Computed values

We ran MACE-MPA-0 (machine-learned potential) on HfMoAs$_4$ (Cm, no. 8) and found that its volume of the conventional unit cell is 220.0 Å³ and its number of atoms in the cell is 12.
We ran PBE+U on SrMn$_2$Si$_2$O$_8$ (P1, no. 1) and found that its cell volume (Z = 1) is 179.3 Å³.
When Ga2I8PbU (#10) is calculated with r2SCAN+U, the cell volume is 530.8 Å³ and the number of formula units Z is 1.
When LaAgBr$_4$ (C2/m, no. 12) is calculated with r2SCAN+rVV10, the unit-cell volume (Z = 2) is 385.6 Å³.
When MnFePtNi (P4mm, no. 99) is calculated with MACE-MPA-0 (machine-learned potential), the volume of the conventional unit cell is 53.34 Å³ and the number of formula units Z is 1.
When BeLi$_2$SiTe$_4$ (I-4, no. 82) is calculated with PET-OMat-S (machine-learned potential), the unit cell volume (16 atoms) is 446.3 Å³.
We ran PET-MAD-S 1.6 (machine-learned potential) on VWRh$_6$ (P4/mmm, no. 123) and found that its cell volume is 110.1 Å³ and its number of atoms in the cell is 8.
When K2RhO3 (P63/mcm) is calculated with DFT (r2SCAN), the unit cell volume (Z = 2) is 173.4 Å³.
We ran DFT-PBE on RuWO$_5$ (I4mm, no. 107) and found that its unit cell volume is 242.7 Å³ and its number of atoms in the cell is 14.
When Pt$_4$Cu$_3$Ag$_2$ (Imm2, no. 44) is calculated with DFT-PBEsol, the cell volume V (18 atoms) is 256.6 Å³ and the volume per atom is 14.25 Å³.
When NiAgCu$_5$ (I4mm, no. 107) is calculated with EAM (force field), the cell volume V is 177.9 Å³ and the number of formula units Z is 2.
When SSeSn3Te (#44) is calculated with DFT-PBEsol, the unit cell volume (Z = 2) is 323.7 Å³.
When LaNiCuGa (R3m, no. 160) is calculated with MACE-MPA-0 (machine-learned potential), the cell volume V (hexagonal axes) is 229.6 Å³ and the number of atoms in the cell is 12.
When CsDyGeI6 (P312) is calculated with r2SCAN+rVV10, the conventional cell volume (Z = 1) is 434.9 Å³.
We ran PET-OMAD-S (machine-learned potential) on ordered Si$_{0.5}$Sn$_{0.5}$ (P6$_3$/mmc, no. 194) and found that its volume of the conventional unit cell (4 atoms) is 88.57 Å³ and its volume per atom is 22.14 Å³.
We ran DFT (r2SCAN) on Ga5RuO4 (P-42m) and found that its unit cell volume (Z = 1) is 138.1 Å³.
When In3GaAlAs2Sb3 (Cm) is calculated with DFT-PBEsol, the unit-cell volume is 589.7 Å³, the number of formula units Z is 2 and the volume per atom is 29.48 Å³.
When CuAu-ordered InCuTe$_2$ is calculated with TM, the conventional cell volume (4 atoms) is 118.0 Å³.
We ran EAM (force field) on FeCoNiPt (P4/mmm, no. 123) and found that its unit cell volume is 94.91 Å³ and its number of formula units Z is 2.
When CsBe2H5 (C2) is calculated with DFT (r2SCAN), the unit-cell volume is 212.6 Å³ and the number of formula units Z is 2.
We ran DFT-PBEsol on BaSrTl2I6 (R3) and found that its unit cell volume (hexagonal axes, 30 atoms) is 1425 Å³.
When Ni$_3$AgIn$_4$ (Im-3m, no. 229) is calculated with r2SCAN+rVV10, the unit cell volume (Z = 2) is 257.8 Å³ and the volume per atom is 16.11 Å³.
When IrGeTe4 (P-1) is calculated with hybrid DFT (HSE06), the unit-cell volume is 155.8 Å³ and the number of formula units Z is 1.
When Li$_3$AsSSe$_3$ (Cm, no. 8) is calculated with MACE-MPA-0 (machine-learned potential), the unit cell volume is 382.0 Å³ and the number of atoms in the cell is 16.
We ran DFT (r2SCAN) on Rb$_2$TlGaS$_4$ (I-42m, no. 121) and found that its unit cell volume (Z = 2) is 432.0 Å³ and its volume per atom is 27.00 Å³.
When Ca$_2$NiAuIn$_4$ (Amm2, no. 38) is calculated with MACE-MPA-0 (machine-learned potential), the unit-cell volume is 371.9 Å³, the number of formula units Z is 2 and the volume per atom is 23.24 Å³.
We ran rVV10 on Pb$_2$BiNbO$_6$ (Pmm2, no. 25) and found that its volume of the unit cell (10 atoms) is 173.6 Å³.
When Hf3LiAl2 (P4/mmm) is calculated with hybrid DFT (HSE06), the volume of the conventional unit cell is 115.0 Å³ and the number of formula units Z is 1.
We ran r2SCAN+U on Tl$_2$V$_5$O$_{13}$ (I4mm, no. 107) and found that its volume of the unit cell (Z = 2) is 650.0 Å³.
We ran r2SCAN+rVV10 on Ca$_5$Ga$_4$Pb (P4/mmm, no. 123) and found that its cell volume V is 249.9 Å³, its number of atoms in the cell is 10 and its volume per atom is 24.99 Å³.
When Y$_2$AgO$_2$ (Fmmm, no. 69) is calculated with DFT-PBEsol, the unit-cell volume is 354.0 Å³ and the number of formula units Z is 4.
We ran PBE+U on Cu$_4$V$_2$O$_7$ (C222$_1$, no. 20) and found that its cell volume (52 atoms) is 737.4 Å³ and its volume per atom is 14.18 Å³.